r²SCAN predicts that rhombohedral PtBi2CaO6 (space group No. 146) has a mean Bader basin volume (Ca) of 11.1 Å³, a mean Bader basin volume (Bi) of 19.4 Å³, a mean Bader basin volume (Pt) of 12.8 Å³ and a mean Bader basin volume (O) of 13.2 Å³.